First-principles data

According to r²SCAN, Sr2Ca3Rh2 [C2/m] has a hull distance of 43 meV per atom, a cohesive energy of the solid of 3.20 eV per atom, a DOS at E_F of 0.53 per eV per atom, a bare Sommerfeld coefficient of 8.68 mJ/(mol K²) and a calculated density of 3.91 g/cc.

At the r²SCAN level, TaPd5Zn [P4/mmm] shows a hull distance of 45 meV per atom, a cohesive energy of the solid of 4.73 eV per atom, a DOS at E_F of 0.19 per eV per atom, a bare Sommerfeld coefficient of 3.08 mJ/(mol K²), a calculated density of 11.84 g/cc and an energy of formation including the spin-orbit interaction of -0.452 eV per atom.

According to r²SCAN, MgPdSn3 [C2/m] has a hull distance of 130 meV per atom, a cohesive energy of the solid of 3.32 eV per atom, a DOS at E_F of 0.32 per eV per atom, a bare Sommerfeld coefficient of 3.75 mJ/(mol K²), a calculated density of 6.82 g/cc and an energy of formation including the spin-orbit interaction of -0.197 eV per atom.

At the r2SCAN+rVV10 level, Ag5Te3 [I4/mcm] shows a hull distance of 64 meV per atom, a cohesive energy of the solid of 2.93 eV per atom, a DOS at E_F of 0.15 per eV per atom, a bare Sommerfeld coefficient of 2.88 mJ/(mol K²), a calculated density of 7.86 g/cc and an energy of formation including the spin-orbit interaction of -0.008 eV per atom. Measurements on Ag5Te3 (stuetzite, P6/mmm) find a density of 8.18 g/cm³ (X-ray cell).

At the r2SCAN+U level, CeAmV2O8 [I-4m2] shows a hull distance of 0.0 meV per atom, a DOS at E_F of 0.62 per eV per atom, a bare Sommerfeld coefficient of 17.4 mJ/(mol K²), a calculated density of 5.84 g/cc and a density of states at the Fermi level with spin-orbit coupling of 0.53 per eV per atom.

At the r²SCAN level, Sr3LaAl8 [P3m1] shows a hull distance of 40 meV per atom, a cohesive energy of the solid of 3.49 eV per atom, a DOS at E_F of 0.50 per eV per atom, a bare Sommerfeld coefficient of 14.0 mJ/(mol K²) and a calculated density of 3.66 g/cc.

According to r²SCAN, HfRh2P2 [P-3m1] has a hull distance of 50 meV per atom, a cohesive energy of the solid of 5.86 eV per atom, a DOS at E_F of 0.40 per eV per atom, a bare Sommerfeld coefficient of 4.65 mJ/(mol K²), a calculated density of 9.55 g/cc and an energy of formation including the spin-orbit interaction of -1.053 eV per atom.

According to r²SCAN, AgGa2Al9 [P4/mmm] has a hull distance of 134 meV per atom, a cohesive energy of the solid of 3.28 eV per atom, a DOS at E_F of 0.41 per eV per atom, a bare Sommerfeld coefficient of 11.4 mJ/(mol K²) and a calculated density of 4.05 g/cc.

According to r²SCAN, K3Ac2CdO6 [C2/m] has a hull distance of 86 meV per atom, a cohesive energy of the solid of 4.48 eV per atom, a DOS at E_F of 0.37 per eV per atom, a bare Sommerfeld coefficient of 10.6 mJ/(mol K²), a calculated density of 5.85 g/cc and an energy of formation including the spin-orbit interaction of -2.181 eV per atom.

At the r²SCAN level, AuZn [I41/amd] shows a hull distance of 12 meV per atom, a cohesive energy of the solid of 2.67 eV per atom, a DOS at E_F of 0.18 per eV per atom, a bare Sommerfeld coefficient of 0.82 mJ/(mol K²), a calculated density of 13.92 g/cc and an energy of formation including the spin-orbit interaction of -0.234 eV per atom. Measurements on AuZn (Pm-3m) find a formation enthalpy of -46.1 kJ/mol (298 K).

At the r²SCAN level, Ca2Pd3SnGe4 [P-4m2] shows a hull distance of 59 meV per atom, a cohesive energy of the solid of 4.11 eV per atom, a DOS at E_F of 0.33 per eV per atom, a bare Sommerfeld coefficient of 7.8 mJ/(mol K²), a calculated density of 6.80 g/cc and an energy of formation including the spin-orbit interaction of -0.581 eV per atom.

According to r²SCAN, Fe6GeSi [P4/mmm] has a hull distance of 8 meV per atom, a cohesive energy of the solid of 4.71 eV per atom, a DOS at E_F of 0.39 per eV per atom, a bare Sommerfeld coefficient of 7.36 mJ/(mol K²) and a calculated density of 7.55 g/cc.

According to r²SCAN, PtCu2Zn [P4/mmm] has a hull distance of 0.0 meV per atom, a cohesive energy of the solid of 4.07 eV per atom, a DOS at E_F of 0.19 per eV per atom, a bare Sommerfeld coefficient of 1.84 mJ/(mol K²), a calculated density of 12.5 g/cc and an energy of formation including the spin-orbit interaction of -0.319 eV per atom.

According to r²SCAN, V3WMo [C2/m] has a hull distance of 10 meV per atom, a cohesive energy of the solid of 5.61 eV per atom, a DOS at E_F of 1.01 per eV per atom, a bare Sommerfeld coefficient of 11.95 mJ/(mol K²), a calculated density of 10.14 g/cc and an energy of formation including the spin-orbit interaction of -0.082 eV per atom.

According to r²SCAN, Y5SbP4 [R-3m] has a hull distance of 20 meV per atom, a cohesive energy of the solid of 5.43 eV per atom, a DOS at E_F of 0.15 per eV per atom, a bare Sommerfeld coefficient of 3.5 mJ/(mol K²), a calculated density of 4.75 g/cc and an energy of formation including the spin-orbit interaction of -1.759 eV per atom.

According to r²SCAN, Ti4CN [P21/c] has a hull distance of 0.0 meV per atom, a cohesive energy of the solid of 6.30 eV per atom, a DOS at E_F of 0.53 per eV per atom, a bare Sommerfeld coefficient of 7.44 mJ/(mol K²) and a calculated density of 4.74 g/cc.

According to r²SCAN, HfNi2Pt [P4/mmm] has a hull distance of 7 meV per atom, a cohesive energy of the solid of 6.08 eV per atom, a DOS at E_F of 0.18 per eV per atom, a bare Sommerfeld coefficient of 1.68 mJ/(mol K²), a calculated density of 14.73 g/cc and an energy of formation including the spin-orbit interaction of -0.741 eV per atom.

According to r²SCAN, FeCo2B [Pnma] has a hull distance of 74 meV per atom, a cohesive energy of the solid of 5.26 eV per atom, a DOS at E_F of 0.59 per eV per atom, a bare Sommerfeld coefficient of 5.56 mJ/(mol K²) and a calculated density of 8.05 g/cc.

At the r²SCAN level, Na2Ti2Bi2O [I4/mmm] shows a hull distance of 0.0 meV per atom, a cohesive energy of the solid of 3.81 eV per atom, a DOS at E_F of 0.25 per eV per atom, a bare Sommerfeld coefficient of 4.13 mJ/(mol K²), a calculated density of 6.40 g/cc and an energy of formation including the spin-orbit interaction of -1.098 eV per atom.

At the r²SCAN level, Hf2Pd9Te [P4/mmm] shows a hull distance of 26 meV per atom, a cohesive energy of the solid of 4.99 eV per atom, a DOS at E_F of 0.47 per eV per atom, a bare Sommerfeld coefficient of 13.3 mJ/(mol K²), a calculated density of 12.33 g/cc and an energy of formation including the spin-orbit interaction of -0.660 eV per atom.

According to r²SCAN, Ca6Pt2Au [Immm] has a hull distance of 38 meV per atom, a cohesive energy of the solid of 3.77 eV per atom, a DOS at E_F of 0.35 per eV per atom, a bare Sommerfeld coefficient of 7.56 mJ/(mol K²), a calculated density of 5.30 g/cc and an energy of formation including the spin-orbit interaction of -0.720 eV per atom.

According to r²SCAN, LaEuRu4Si4 [P4/mmm] has a hull distance of 3 meV per atom, a cohesive energy of the solid of 5.88 eV per atom, a DOS at E_F of 0.65 per eV per atom, a bare Sommerfeld coefficient of 15.2 mJ/(mol K²) and a calculated density of 7.59 g/cc.

According to r²SCAN, Sc2Ir3Ga9 [Cmcm] has a hull distance of 0.0 meV per atom, a cohesive energy of the solid of 4.59 eV per atom, a DOS at E_F of 0.27 per eV per atom, a bare Sommerfeld coefficient of 8.8 mJ/(mol K²), a calculated density of 9.68 g/cc and an energy of formation including the spin-orbit interaction of -0.656 eV per atom.

According to r²SCAN, Ca2RuSi2 [C2/m] has a hull distance of 56 meV per atom, a cohesive energy of the solid of 4.58 eV per atom, a DOS at E_F of 0.46 per eV per atom, a bare Sommerfeld coefficient of 5.45 mJ/(mol K²) and a calculated density of 3.80 g/cc.